r2SCAN predicts that TiOsP (P-62m) has a cell volume per atom of 13.8 Å³/atom.